Calculated properties

## half-Heusler zirconium nickel stannide
GGA-PBEsol results
remark: doubtful
unit cell volume (Z = 4): 223.6 Å³

## Ni3Cu13 (C2/m, no. 12)
r2SCAN meta-GGA results
unit cell volume: 357.4 Å³
number of formula units Z: 2

## CrSb2F12 (P-1, no. 2)
r²SCAN+rVV10 results
unit cell volume (15 atoms): 194.7 Å³
volume per atom: 12.98 Å³

## Ti4BN2 (Cmcm)
r2SCAN meta-GGA results
unit cell volume (28 atoms): 307.4 Å³

## Y2NiPd3In2 (P-4m2, no. 115)
r2SCAN meta-GGA results
unit cell volume: 149.6 Å³
number of atoms in the cell: 8
volume per atom: 18.70 Å³

## NiB (Cmcm)
vdW-DF2 results
unit cell volume (Z = 4): 68.88 Å³
volume per atom: 8.610 Å³

## FeCo3Ni (R3m, no. 160)
PET-OMat-S (machine-learned potential) results
unit cell volume (hexagonal axes): 164.9 Å³
number of formula units Z: 3

## chromous fluoride (P21/c, no. 14)
HSE06+D3 results
unit cell volume: 77.16 Å³
number of formula units Z: 2

## KNaTeO3 (P3, no. 143)
GGA-PBEsol results
unit cell volume: 207.2 Å³
number of atoms in the cell: 12

## chalcopyrite copper indium selenide
HSEsol results
unit cell volume: 383.4 Å³
number of atoms in the cell: 16
volume per atom: 23.96 Å³

## Y2NiGaSn5 (Amm2, no. 38)
r2SCAN meta-GGA results
unit cell volume (Z = 2): 428.6 Å³

## germanium(IV) oxide (C2/c, no. 15)
r2SCAN meta-GGA results
unit cell volume: 459.4 Å³
number of atoms in the cell: 24

## indium monophosphide
GGA-PBE results
unit cell volume: 211.6 Å³
number of formula units Z: 4

## CsPrSe2 (R-3m, no. 166)
GGA-PBE results
unit cell volume (hexagonal axes, Z = 3): 430.2 Å³

## Ca2YCP (P4/mmm, no. 123)
PET-OMAD-S (machine-learned potential) results
unit cell volume (Z = 1): 108.3 Å³

## BeCd4S5 (I-4)
r2SCAN meta-GGA results
unit cell volume: 454.1 Å³
number of formula units Z: 2
volume per atom: 22.71 Å³

## elemental nitrogen (Cmcm, no. 63)
r²SCAN+D3(BJ) results
remark: doubtful: two programs disagree under rev-vdW-DF2
unit cell volume (8 atoms): 155.8 Å³

## Mg3Hg2ZnSe6 (P3m1)
PET-OMAD-S (machine-learned potential) results
unit cell volume: 316.6 Å³
number of formula units Z: 1

## Cs2NaLiZn2O4 (Cm, no. 8)
MACE-MPA-0 (machine-learned potential) results
unit cell volume: 346.5 Å³
number of atoms in the cell: 20

## Fe2Co3 (I4/mmm, no. 139)
EAM (force field) results
unit cell volume (Z = 2): 113.0 Å³

## CdHgSeTe (P3m1, no. 156)
PBE+D3(BJ) results
unit cell volume: 129.7 Å³
number of atoms in the cell: 4

## Zr3SeS5 (R3, no. 146)
HSE06+D3(BJ) results
unit cell volume (hexagonal axes): 589.3 Å³
number of atoms in the cell: 27
volume per atom: 21.82 Å³

## CrV3P4 (Pm, no. 6)
PET-OMat-S (machine-learned potential) results
unit cell volume (Z = 1): 104.8 Å³
volume per atom: 13.10 Å³

## YGaO2S (P4mm, no. 99)
GGA-PBEsol results
unit cell volume: 76.01 Å³
number of atoms in the cell: 5